First-principles data

When a (123̄2)-oriented Al₃Fe₁₂Cr₂Dy₂ surface (space group R3̄m) is calculated with r2SCAN, the surface energy γ is 1.82 J m⁻².